{"formula": "SnAu2Mg", "sg": "Cmcm", "xc": "DFT-r2SCAN", "energy above hull [meV/atom]": 66, "cohesive energy [eV/atom]": 3.28, "states at Fermi level [per eV per atom]": 0.32, "unenhanced Sommerfeld coefficient [mJ/(mol K²)]": 3.04, "density [g/cm³]": 11.29, "formation energy with spin-orbit coupling [eV/atom]": -0.328}
{"formula": "BiCoZr4", "sg": "P2_1/m", "xc": "DFT-r2SCAN", "energy above hull [meV/atom]": 80, "cohesive energy [eV/atom]": 5.23, "states at Fermi level [per eV per atom]": 0.81, "unenhanced Sommerfeld coefficient [mJ/(mol K²)]": 11.46, "density [g/cm³]": 7.90, "formation energy with spin-orbit coupling [eV/atom]": -0.255}
{"formula": "CrVMoTaC2", "sg": "P4mm", "xc": "PBEsol+DMFT", "electronic heat capacity coefficient γ [mJ/(mol K²)]": 8.880}
{"formula": "InZn2Au2", "sg": "I4/mmm", "xc": "DFT-r2SCAN", "energy above hull [meV/atom]": 58, "cohesive energy [eV/atom]": 2.63, "states at Fermi level [per eV per atom]": 0.33, "unenhanced Sommerfeld coefficient [mJ/(mol K²)]": 3.85, "density [g/cm³]": 11.56, "formation energy with spin-orbit coupling [eV/atom]": -0.197}
{"formula": "WRu4", "sg": "I4/m", "xc": "PBEsol+DMFT", "electronic heat capacity coefficient γ [mJ/(mol K²)]": 14.605}
{"formula": "amorphous SiCN:H (17 at.% Si, 45 at.% C, 23 at.% N and 15 at.% H, ρ = 3.127 g/cm³)", "xc": "r²SCAN+rVV10", "remark": "a learned potential made the glass; the glass is under strong stress; the alloy has partly unmixed", "vibrational entropy at 300 K [k_B per atom]": 0.704, "zero-point energy [meV/atom]": 174}
{"formula": "Zn4CoIr7", "sg": "C2", "xc": "PBEsol+DMFT", "electronic heat capacity coefficient γ [mJ/(mol K²)]": 49.10}
{"formula": "Pt5RhV2", "sg": "Amm2", "xc": "DFT-r2SCAN", "energy above hull [meV/atom]": 22, "cohesive energy [eV/atom]": 5.89, "states at Fermi level [per eV per atom]": 0.93, "unenhanced Sommerfeld coefficient [mJ/(mol K²)]": 17.60, "density [g/cm³]": 16.89, "formation energy with spin-orbit coupling [eV/atom]": -0.478}